{"compound": "double perovskite Bi₂MnNiO₆", "space_group": "P2₁/c", "method": "r2SCAN+U", "conventional cell volume (Z = 2) [Å³]": 232.0}
{"compound": "Ca₅Sn₂", "space_group": "Cccm", "method": "r²SCAN", "unit cell volume (28 atoms) [Å³]": 910.8, "volume per atom [Å³]": 32.53}
{"compound": "CN₂Ta₃Ti₃", "space_group": "P3m1", "method": "GGA-PBEsol", "volume of the conventional unit cell (Z = 1) [Å³]": 115.0}
{"compound": "Sb4As3", "space_group": "R-3m", "method": "r2SCAN+D4", "unit-cell volume (hexagonal axes) [Å³]": 1124, "number of formula units Z": 6}
{"compound": "Ca₃Ge₄Sc₇Si₄", "space_group": "P1", "method": "GGA-PBE", "unit cell volume [Å³]": 378.4, "number of atoms in the cell": 18}
{"compound": "IrSi₄Ta₂Zr", "space_group": "Pm", "method": "PET-OMat-S (machine-learned potential)", "volume of the conventional unit cell [Å³]": 124.8, "number of atoms in the cell": 8}
{"compound": "Br₃ClH₃I₂Na₃", "space_group": "Cm", "method": "GGA-PBEsol", "volume of the conventional unit cell (Z = 2) [Å³]": 705.1, "volume per atom [Å³]": 29.38}
{"compound": "BeHg₃S₄", "space_group": "I4̄2m", "method": "r²SCAN", "unit-cell volume (Z = 2) [Å³]": 358.7}
{"compound": "Bi₂PtSr₃", "space_group": "Pnma", "method": "r2SCAN+rVV10", "volume of the conventional unit cell (24 atoms) [Å³]": 786.7}
{"compound": "Zr3Ti3Hg2", "space_group": "R32", "method": "LDA", "conventional cell volume (hexagonal axes) [Å³]": 443.3, "number of formula units Z": 3}
{"compound": "CCa₃NPm₃SbTl", "space_group": "P4mm", "method": "r²SCAN", "cell volume V (Z = 1) [Å³]": 247.1, "volume per atom [Å³]": 24.71}
{"compound": "Sr2Cu2Cr2TeS5", "space_group": "Pm", "method": "HSE06", "volume of the unit cell [Å³]": 249.0, "number of formula units Z": 1}
{"compound": "Cu₂Hf₃Rh", "space_group": "P4/mmm", "method": "GGA-PBEsol", "unit cell volume (Z = 1) [Å³]": 99.21, "volume per atom [Å³]": 16.53}
{"compound": "Al₈As₃Bi₂Sb₃", "space_group": "Fmm2", "method": "GGA-PBE", "unit cell volume [Å³]": 1807, "number of formula units Z": 4, "volume per atom [Å³]": 28.23}
{"compound": "Br₂HgK₂N₂O₁₂", "space_group": "Pnnm", "method": "r²SCAN", "cell volume V [Å³]": 573.8, "number of atoms in the cell": 38}
{"compound": "α-V2O5", "space_group": "Pmmn", "method": "r2SCAN+D3(BJ)", "unit cell volume (Z = 2) [Å³]": 174.2}
{"compound": "Cd₂HgS₂Se", "space_group": "P3m1", "method": "PET-MAD-S 1.6 (machine-learned potential)", "unit cell volume (12 atoms) [Å³]": 321.1, "volume per atom [Å³]": 26.76}
{"compound": "AsGaInN", "space_group": "R3m", "method": "SevenNet-0 (machine-learned potential)", "unit cell volume (hexagonal axes, Z = 6) [Å³]": 480.8, "volume per atom [Å³]": 20.03}
{"compound": "ordered Hg₀.₄Cd₀.₆S", "space_group": "R3m", "method": "r²SCAN", "unit-cell volume (hexagonal axes, 30 atoms) [Å³]": 772.9}
{"compound": "BrSTa", "space_group": "P3̄m1", "method": "HSE06+D3", "conventional cell volume (Z = 2) [Å³]": 116.9}
{"compound": "B₂Be₂CoO₆", "space_group": "R3̄", "method": "r2SCAN+U+rVV10", "unit cell volume (hexagonal axes) [Å³]": 297.3, "number of formula units Z": 3}
{"compound": "GaNO₂Zn₂", "space_group": "Cmc2₁", "method": "GGA-PBEsol", "unit-cell volume [Å³]": 280.2, "number of atoms in the cell": 24}
{"compound": "O₂Si", "space_group": "P6₄22", "method": "LDA", "cell volume V (9 atoms) [Å³]": 122.6}
{"compound": "CoAl", "space_group": "P213", "method": "LDA", "unit cell volume [Å³]": 91.47, "number of atoms in the cell": 8}